| compound | space group | method | V0 (MLIP-relaxed structure) [A^3/atom] | ML-potential energy of formation for structures optimised with the same potential [eV atom⁻¹] | ML-potential decomposition energy (negative if stable, all structures relaxed with the same potential) [meV atom⁻¹] |
|---|---|---|---|---|---|
| NbO2F | Amm2, #38 | the learned potential PET-MAD, at its own relaxed structure and not DFT's | 15.40 | -2.977 | 110 |